DFT results

LaMo6Se8 (R-3) by r2SCAN meta-GGA (remark: the magnetic order is undecided) → maximum atomic magnetic moment μ_max 0.06 μ_B, spontaneous magnetization 0.03 T, magnitude of the spin polarisation of the Fermi-level density of states 14 %, energy of the lowest non-ferromagnetic order relative to the ferromagnetic state 1 meV per magnetic atom
Na2HgSe2 (I4/mmm) by r2SCAN+rVV10 → EFG V_zz (Na) 1.51 ×10²¹ V/m², Na quadrupolar asymmetry parameter η_Q 0.00, abs(C_Q) for Na 3.79 MHz, max. NQR freq. (Na) 1.90 MHz, EFG V_zz (Se) 36.5 ×10²¹ V/m², Se quadrupolar asymmetry parameter η_Q 0.00
Li4MgN3H3 (Imm2, #44) by r2SCAN meta-GGA → distance between the nearest nitrogen and hydrogen atoms 1.02 angstrom, distance between the nearest lithium and nitrogen atoms 1.96 angstrom, distance between the nearest magnesium and nitrogen atoms 2.07 angstrom
Ca2PtGe2 (C2/m), neutral Pt-on-Ge antisite (9-fold site), 30-atom cell by HSE06 hybrid DFT → near-Fermi-level density of states (DOS, window half-width ≈ 0.4 eV) 0.330 states/eV per atom
1T-zirconium ditelluride (P-3m1, #164), uniaxial [11-20] strain of +3%, laterally clamped by rVV10 → near-Fermi-level density of states (DOS, window half-width ≈ 0.2 eV) 0.294 states/eV per atom, Fermi velocity averaged over the Fermi surface 3.780 10⁵ m/s, E_strained − E_unstrained 5.769 meV atom⁻¹, stress along the uniaxial loading direction (positive for tension) 1.959 GPa
IrMg/a-HfO2 gate stack by r2SCAN with HSE06 band edges (remark: a learned potential made the glass; doubtful) → Φ_Bp 4.22 eV
In2VO5 (Pna2_1, #33), T/K = 600 by r2SCAN+U → median mean free path Λ of thermal energy carriers 21 nm, median heat-carrier speed 3.1 km s⁻¹, median τ of heat-carrying phonons 5.0 ps
Pm-3m ZrRu(100) on Pmc21 AlInN2(010) [wurtzite (10-10)] by r2SCAN+rVV10 → shortest interfacial contact distance 2.08 angstrom, interface dipole potential step ΔV 0.21 eV
1T'-tantalum ditelluride (C2/m, #12) by r2SCAN+rVV10 → interlayer slip barrier per unit area 3.79 meV Å⁻², barrier height for layer gliding (at the higher-barrier gap where there are two) 3.79 meV Å⁻²
cesium ozonide (P2_1/c, #14) by r2SCAN meta-GGA → band gap pressure coefficient 0.0 meV/GPa, calculated bandgap volume deformation potential α_V 0.00 eV, calculated rate of change of the minimum vertical gap with the natural logarithm of volume -0.08 eV, d ln M/d ln V 0.07, modulus of hydrostatic compression 15.2 GPa
Mg3La3Pt2Pd (P-62m, #189) by PET-MAD-S 1.6 (machine-learned potential) → Hill shear modulus 24.49 GPa, VRH Young's modulus 64.81 GPa, elastic constant C11 83.54 GPa, elastic constant C12 40.93 GPa, elastic constant C13 52.29 GPa, elastic constant C33 98.94 GPa
BeZnSi2P4 (I-4) by r2SCAN meta-GGA → powder d_eff 29.7 pm/V, maximum SHG coefficient d for parallel pump and harmonic polarizations 40.5 pm/V, Miller's rule coefficient Δ 0.055 pm/V
CaInNpCl6 (P-31c, #163) by r2SCAN+rVV10 → spontaneous magnetization 0.16 T
Li2Y2Ge2Mo9O24 (P3m1, #156) by r2SCAN+rVV10 → V/N 12 Å³ per atom
TaC (Fm-3m), Pt migration by the vacancy mechanism, rock-salt, on Ta's site, paired with a vacancy of Ta by r2SCAN meta-GGA (remark: The search reached its limit of time before it had tried every likely hop, so a lower path is likelier than usual; The lowest form has the vacancy as far from the guest as the definition allows, so they may repel, and be kept together only by the definition) → migration energy (E_m) for three-dimensional transport 4.07 eV
olivine-type MgCoSiO4, T/K = 300 by r2SCAN+U → frequency below which phonons contribute 50% of κ_L 89 1/cm, frequency below which phonons contribute 90% of κ_L 228 1/cm
ScNiRh2 (P4/mmm, #123) by r2SCAN meta-GGA → R(450 nm) 57 %, R(550 nm) 53 %, R(633 nm) 60 %, R(650 nm) 61 %
LaRh3SiB (Cmcm) by r2SCAN meta-GGA → volume-specific absorption cross-section σ_abs/V of a small sphere in H₂O (400–700 nm) 14 μm²/μm³, volume-specific absorption cross-section σ_abs/V of a small sphere in H₂O (700–1350 nm) 4.1 μm²/μm³
Sc2OSe2 (C2/m, #12), T/K = 300 by r2SCAN meta-GGA → κ_lat 7.1 W/mK, κ_L (isotopically pure) 7.3 W/mK, lattice thermal conductivity at a crystallite size of 100 nm 4.5 W/mK, lattice thermal diffusivity 3.9 mm²/s, isochoric heat capacity per unit volume 1.81 MJ/(m³ K), C_v-weighted anharmonic phonon linewidth as % of frequency 1.5
Fr2Li2HfPo4 (C222) by r2SCAN+rVV10 → formation energy relative to the convex hull 0.0 meV atom⁻¹, D_calc 6.78 g/cm3, formation energy per atom including spin-orbit coupling -0.897 eV atom⁻¹
amorphous Ca70Zr30 by r2SCAN meta-GGA (remark: a learned potential made the glass; the alloy has partly unmixed; this method failed its lab check) → total thermal conductivity κ_tot at 600 K 12.5 W/mK
Sr2YSbO6 (P21/c) by r2SCAN meta-GGA → EFG V_zz (Sb) 0.81 ×10²¹ V/m², Sb quadrupolar asymmetry parameter η_Q 0.88, abs(C_Q) for Sb 10.7 MHz, max. NQR freq. (Sb) 2.88 MHz
Rb3Tl2US6 (C2/m, #12) by r2SCAN+rVV10 → 5f orbital population per U atom (occupied states) 2.7, U 5f-band center vs. E_F (occupied states) -1.31 eV, 3p orbital population per S atom (occupied states) 4.6, S 3p-band center vs. E_F (occupied states) -1.89 eV
LiNi4Zn8 (I4/mmm), (100) surface, no spin by r2SCAN meta-GGA → γ_surf 1.3 J m-2
EuYb2SbBr3 (P4/mmm, #123) by r2SCAN+rVV10 → 4f orbital population per Yb atom (occupied states) 13.9, Yb 4f-band center vs. E_F (occupied states) -0.24 eV, 5s orbital population per Sb atom (occupied states) 1.3, Sb 5s-band center vs. E_F (occupied states) -9.66 eV, 5p orbital population per Sb atom (occupied states) 3.9, Sb 5p-band center vs. E_F (occupied states) -2.66 eV
SrP (P-6m2), on the lattice of CaP by DFT (PBEsol) → mean distance to the closest neighbouring atom 2.629 angstrom, average nearest-neighbor distance at the 6-coordinate Sr site 2.906 angstrom
SbB3O6 (C2, #5) by r2SCAN meta-GGA → electron Fröhlich parameter α_e 2.75, polaron binding energy for electrons 197 meV, polaron effective mass m*_p (electron) 1.6 m0, hole polaron coupling constant (Froehlich alpha) 5.31, binding energy E_pol of a hole polaron 389 meV, averaged LO-phonon energy E_LO 69 meV
Ca5P8 (C2/m, #12) by HSE06 + SOC → intrinsic Seebeck coefficient along the direction of highest electrical conductivity at 900 K -544 μV K⁻¹, undoped Seebeck coefficient along the second-best conducting direction at 900 K -336 μV K⁻¹, thermoelectric power of the undoped crystal along its least conducting principal axis at 900 K -377 μV K⁻¹
Cs2AgZn2 (R-3m, #166) by r2SCAN+rVV10 → E_form 0.0 eV atom⁻¹
CsSi(P2O7)F (P21), F vacancy by DD-RSH-CAM → ε(1+/0) − E_v 7.32 eV, donor ionization energy (1+/0) 3.06 eV, acceptor ionization energy (0/1−) 7.99 eV, E_c − ε(0/1−) 2.40 eV
Y2TaPd9 (P4/mmm) by r2SCAN meta-GGA → V/N 16 Å³ per atom
bixbyite In2O3 (Ia-3), Mo on In's site next to Sn on In's site by HSE06 hybrid DFT → association energy (positive means attraction) for Fermi level at the host's own trapped hole's level -1.01 eV, association energy (positive means attraction) for E_F at midgap -0.98 eV, association energy (positive means attraction) for E_F at the CBM -0.39 eV, association energy (positive means attraction) for neutral pair from neutral constituents -0.39 eV